Formula  Space group  experiment  Theory  Result
LaFeIrO6  P312  -  r²SCAN+U  formation energy relative to the convex hull 10 meV per atom; density 6.66 g/cc; ΔE_f with SOC -1.941 eV/atom
Sr3AtO6  R-3  -  r2SCAN  formation energy relative to the convex hull 0.0 meV per atom; density 5.40 g/cc; ΔE_f with SOC -2.043 eV/atom
Rb2Sn3Cl8  C2/m  -  r²SCAN+rVV10  formation energy relative to the convex hull 82 meV per atom; cohesive energy per atom 3.24 eV/atom; density 3.17 g/cc; ΔE_f with SOC -1.502 eV/atom
Ga₃Am(BO₃)₄  C2  -  r2SCAN  formation energy relative to the convex hull 10 meV per atom; cohesive energy per atom 5.99 eV/atom; density 5.84 g/cc; ΔE_f with SOC -2.517 eV/atom
ZrSe₂  P6₃/mmc  ZrSe2 (P-3m1): cohesive energy 5.09 eV per atom (heats of formation), density 5.47 g/cm³  r²SCAN+rVV10  formation energy relative to the convex hull 86 meV per atom; cohesive energy per atom 5.28 eV/atom; density 5.43 g/cc
RbLu(SeO₄)₂  C2/m  -  r2SCAN  formation energy relative to the convex hull 0.0 meV per atom; cohesive energy per atom 4.42 eV/atom; density 4.23 g/cc
Ca₃Fe₂Si₄O₁₄  C2/c  -  r²SCAN+U  formation energy relative to the convex hull 46 meV per atom; density 3.48 g/cc
RbZn₂(BO₃)Br₂  R32  -  r2SCAN  formation energy relative to the convex hull 0.0 meV per atom; cohesive energy per atom 4.27 eV/atom; density 3.42 g/cc
K₆MgBr₈  Fm-3m  -  r²SCAN+rVV10  formation energy relative to the convex hull 21 meV per atom; cohesive energy per atom 3.19 eV/atom; density 2.77 g/cc
CeUO₅  C2/c  -  r2SCAN  formation energy relative to the convex hull 47 meV per atom; cohesive energy per atom 6.77 eV/atom; density 6.77 g/cc; ΔE_f with SOC -3.438 eV/atom
BaAlUO₅  C2/c  -  r²SCAN+U  formation energy relative to the convex hull 50 meV per atom; density 6.28 g/cc
SrMnO₂Br  Cmcm  -  r²SCAN+U  formation energy relative to the convex hull 0.0 meV per atom; density 4.30 g/cc
Ba2Cu2TeSF2  P4mm  -  r2SCAN  formation energy relative to the convex hull 20 meV per atom; cohesive energy per atom 4.55 eV/atom; density 5.91 g/cc; ΔE_f with SOC -2.189 eV/atom
CsSr2PaS5  Immm  -  r²SCAN+rVV10  formation energy relative to the convex hull 59 meV per atom; cohesive energy per atom 5.06 eV/atom; density 4.23 g/cc; ΔE_f with SOC -2.081 eV/atom
Ag₂TeSe₂S  Cc  -  r²SCAN+rVV10  formation energy relative to the convex hull 3 meV per atom; cohesive energy per atom 2.97 eV/atom; density 6.24 g/cc; ΔE_f with SOC -0.072 eV/atom
CeI₂Br₆  C2/c  -  r²SCAN+rVV10  formation energy relative to the convex hull 60 meV per atom; cohesive energy per atom 2.74 eV/atom; density 4.19 g/cc; ΔE_f with SOC -0.951 eV/atom
V₂O₃  P2₁/c  V2O3 (corundum, R-3c): density 4.87 g/cm³ (given as specific gravity)  r²SCAN+U  formation energy relative to the convex hull 99 meV per atom; density 4.46 g/cc
CsAgCu₂S₂  C2/m  -  r²SCAN+rVV10  formation energy relative to the convex hull 42 meV per atom; cohesive energy per atom 3.62 eV/atom; density 4.38 g/cc
CdSn₂O₂IBr  Cm  -  r²SCAN+rVV10  formation energy relative to the convex hull 81 meV per atom; cohesive energy per atom 3.55 eV/atom; density 5.89 g/cc; ΔE_f with SOC -1.121 eV/atom
Ca₉B₂C₄Cl₈  Cmcm  -  r2SCAN  formation energy relative to the convex hull 0.0 meV per atom; cohesive energy per atom 4.76 eV/atom; density 2.52 g/cc
Sn₄SeBr₆  Cm  -  r²SCAN+rVV10  formation energy relative to the convex hull 36 meV per atom; cohesive energy per atom 3.05 eV/atom; density 5.09 g/cc; ΔE_f with SOC -0.721 eV/atom
Tl₃CrNp₂S₆  C2/m  -  r2SCAN  formation energy relative to the convex hull 55 meV per atom; cohesive energy per atom 4.27 eV/atom; density 7.26 g/cc; ΔE_f with SOC -1.170 eV/atom
BaCaAg2Sb2  P-3m1  -  r²SCAN+rVV10  formation energy relative to the convex hull 1 meV per atom; cohesive energy per atom 3.59 eV/atom; density 6.32 g/cc; ΔE_f with SOC -0.864 eV/atom
C₁₃H₁₄MnNO₃  C2  -  r²SCAN+rVV10  formation energy relative to the convex hull 229 meV per atom; cohesive energy per atom 4.90 eV/atom; density 1.65 g/cc
RbPbNbS₄  P2₁/m  -  r²SCAN+rVV10  formation energy relative to the convex hull 24 meV per atom; cohesive energy per atom 4.38 eV/atom; density 4.18 g/cc; ΔE_f with SOC -1.058 eV/atom
C₂H₆N₃O₄PS  Cc  -  r²SCAN+rVV10  formation energy relative to the convex hull 142 meV per atom; cohesive energy per atom 4.42 eV/atom; density 1.87 g/cc
Sr2Mn3O8  C2/m  -  r²SCAN+U  formation energy relative to the convex hull 17 meV per atom; density 4.78 g/cc
Rb₅ICl₄  C2/m  -  r²SCAN+rVV10  formation energy relative to the convex hull 18 meV per atom; cohesive energy per atom 3.24 eV/atom; density 3.08 g/cc; ΔE_f with SOC -2.147 eV/atom
Y4C3  I-43d  -  r2SCAN  formation energy relative to the convex hull 52 meV per atom; cohesive energy per atom 6.01 eV/atom; density 5.32 g/cc
LiMg4V3O12  I-42d  -  r2SCAN  formation energy relative to the convex hull 5 meV per atom; cohesive energy per atom 5.62 eV/atom; density 3.37 g/cc
NaAgCuBr5  C2/c  -  r²SCAN+U+rVV10  formation energy relative to the convex hull 81 meV per atom; density 4.41 g/cc
Rb2NiPd2S4  Fmmm  -  r2SCAN  formation energy relative to the convex hull 0.0 meV per atom; cohesive energy per atom 3.78 eV/atom; density 4.33 g/cc